NbTaN$_2$ in Cm | PET-OMAD-S (machine-learned potential) | conventional cell volume: 270.3 Å³ | number of formula units Z: 6
Co$_2$LaSiP in I4mm | r2SCAN | conventional cell volume (10 atoms): 157.9 Å³
Ba6Fe7O16Cl in I-42d | r2SCAN+U+rVV10 | conventional cell volume: 2248 Å³ | number of formula units Z: 4
cadmium(II) telluride in P6$_3$/mmc | PBEsol | conventional cell volume (4 atoms): 109.8 Å³
Sn$_3$TiZr$_4$O$_{16}$ in Pmm2 | r2SCAN | conventional cell volume (24 atoms): 295.2 Å³
Ni5Be4Zn in P4/mmm | r2SCAN | conventional cell volume (10 atoms): 92.50 Å³ | volume per atom: 9.250 Å³
ullmannite-type IrSbSe | LAK | conventional cell volume: 252.4 Å³ | number of formula units Z: 4
Sc2In2AlN5 in R3m | LDA | conventional cell volume (hexagonal axes, 30 atoms): 327.3 Å³
SnAgSc$_2$N$_4$ in P-6m2 | PET-MAD-S 1.6 (machine-learned potential) | conventional cell volume: 110.5 Å³ | number of atoms in the cell: 8
InZnAgLa in F-43m | r2SCAN | conventional cell volume (Z = 4): 362.1 Å³
Zn$_2$NaBO$_4$ in Pmn2$_1$ | r2SCAN | conventional cell volume (Z = 2): 163.0 Å³
Au$_2$Mg in Fd-3m | PW91 | conventional cell volume (24 atoms): 476.4 Å³ | volume per atom: 19.85 Å³
CoCu2 in P-62m | HISS | conventional cell volume: 112.3 Å³ | number of atoms in the cell: 9
EuCa$_2$BaSb$_2$O in I4mm | r2SCAN+rVV10 | conventional cell volume (Z = 2): 398.7 Å³ | volume per atom: 28.48 Å³
Ni$_3$PtFe$_8$ in P-3m1 | r2SCAN | conventional cell volume (12 atoms): 147.1 Å³
OsMo$_{15}$W$_{16}$ in Immm | r2SCAN | conventional cell volume: 1007 Å³ | number of atoms in the cell: 64
GaAl$_2$LaO$_6$ in R3 | MACE-MPA-0 (machine-learned potential) | conventional cell volume (hexagonal axes, 30 atoms): 321.1 Å³ | volume per atom: 10.70 Å³
Be$_7$CdMg$_8$Te$_{16}$ in I-4 | HSEsol | conventional cell volume: 1772 Å³ | number of atoms in the cell: 64
Cu$_2$Cd$_2$PAs in P-6m2 | PBEsol | conventional cell volume: 103.7 Å³ | number of formula units Z: 1
Cd$_2$AsCl in R-3m | PET-OMAD-S (machine-learned potential) | conventional cell volume (hexagonal axes, Z = 3): 276.8 Å³
SnRh$_3$B in R-3m | r2SCAN | conventional cell volume (hexagonal axes, Z = 6): 426.9 Å³
WVAgO$_6$ in Cm | r2SCAN | conventional cell volume: 233.3 Å³ | number of formula units Z: 2
molybdenum mononitride in P6$_3$/mmc | PBEsol | conventional cell volume (Z = 4): 78.30 Å³
SnZr$_2$ScN$_2$ in P6$_3$/mmc | r2SCAN | conventional cell volume (Z = 2): 182.3 Å³